PBEsol run on spinel CuV2S4 finished: spin contribution to the Cu magnetic moment = 0.00 μB, spin contribution to the V magnetic moment = 0.90 μB
r2SCAN+rVV10 and PBEsol+U run on CuCrP2Se6 in C2 finished: wavenumber of the most intense infrared band = 433 cm⁻¹, intensity of the strongest infrared line = 375 km/mol, total infrared intensity = 1232 km/mol, highest LO frequency of the IR-active modes = 490 cm⁻¹